With r²SCAN, we obtain for Ba3Ag4In4 (space group C2/m, No. 12) a 5p-projected electron count per In site in the occupied bands of 2.7 and a barycentre of the filled part of the In 5p band referenced to the Fermi energy of -1.74 eV.

With r²SCAN, we obtain for the (110) surface of LiLa4CuO8 (space group Cmmm, No. 65) an E_surf of 0.98 J/m^2.

Calculations on SnCuO2 (space group P2_1/m, No. 11) with r²SCAN yield a mean Cu-site bond distance (CN = 4) of 2.055 Å.

With r²SCAN+rVV10, we obtain for trirutile nickel tantalate a magnetization M of 0.22 μB/atom.

Calculations on Ba4Zn3Si5 (space group P-6m2, No. 187) with r²SCAN yield a partial DOS of Ba 5d states at EF per eV and Ba atom of 0.47, a partial DOS of Zn 3d states at EF per eV and Zn atom of 0.012 and a partial DOS of Si 3p states at EF per eV and Si atom of 0.38.

With GGA-PBEsol, we obtain for TeSe (space group C2, No. 5) a crystallographic density Dx of 6.140 g/cm³, a mean NN distance of 2.669 Å, a lattice parameter a of 13.28 Å, a b lattice parameter of 4.159 Å, a length of lattice vector c of 7.237 Å and an interaxial angle β in the conventional cell of 123.0 degrees.

Calculations on the Mössbauer signal from 99Ru nuclei in Ti4FeRu5 (space group P4/mmm, No. 123) with r²SCAN yield a site-averaged isomer shift δIS (rel. to Ru metal) of -0.02 mm/s.

With r²SCAN, we obtain for Sr3IrO6 (space group P2_1/c, No. 14) an electron band mass of 1.40 m0.

Calculations on C10H18N8NiO2 (space group P-1, No. 2) with r²SCAN+rVV10 yield a formation energy relative to the convex hull of 242 meV atom⁻¹, a cohesive energy Ec of 4.43 eV/atom and a crystallographic density Dx of 1.75 g/cm³.

With r²SCAN shifted to the HSE06 gap + spin-orbit coupling, we obtain for Bi2ZnS4 (space group C2/m, No. 12) a n(0) of 3.31, a clamped-ion dielectric permittivity ε(∞) of 11.0, a real refractive index (589 nm) of 4.18, a long-wavelength birefringence of 0.370, a birefringence at 589 nm of 0.757 and an absorption threshold for vertical transitions at α = 1 μm⁻¹ of 1.78 eV.

Calculations on NaTl2PaTe4 (space group P2/m, No. 10) with r²SCAN+rVV10 yield a hole eff. mass (2° from ab-plane normal) of 0.39 m0, a hole mass along the b-axis of 1.2 m0 and a hole band mass in a direction inclined at 2° to [100] of 1.5 m0.

With revPBE, we obtain for L21 Ni2NbGa a formation energy from the elements of -0.34 eV/atom.

With r²SCAN, we obtain for WMo2Fe (space group Cmmm) an unscreened Drude plasma frequency ħω_p of 5.92 eV, an unscreened plasma energy (minimum over polarisation directions) of 3.13 eV, a lowest plasmon frequency of 16.01 eV, a LSPR quality factor −ε′/ε″ (λ = 633 nm) of 0.07, a percentage of solar radiation absorbed by an opaque slab of 35 % and a luminous transmittance of a 10 nm thick film of 16 %.

Calculations on InSCl (space group P2_1/c, No. 14) with r²SCAN+rVV10 yield a formation energy from the elements of -1.08 eV/atom.

With r²SCAN, we obtain for Rb2TlInF6 (space group Fm-3m, No. 225) a 5s-projected electron count per In site in the occupied bands of 0.4, an occupied In 5s band centre relative to the VBM of -5.87 eV, a 5p-projected electron count per In site in the occupied bands of 0.6, an occupied In 5p band centre relative to the VBM of -4.12 eV, a 2p-projected electron count per F site in the occupied bands of 5.6 and an occupied F 2p band centre relative to the VBM of -3.15 eV.

With HSE06 + spin-orbit coupling, we obtain for negative charge carriers (e⁻) in Li2Nb4O11 (space group C2/m, No. 12) a (S²σ/τ)_max at T = 300 K of 8.7 ×10¹⁰ W/(m K² s), a (S²σ/τ)_max at T = 600 K of 15 ×10¹⁰ W/(m K² s) and a (S²σ/τ)_max at T = 900 K of 20 ×10¹⁰ W/(m K² s).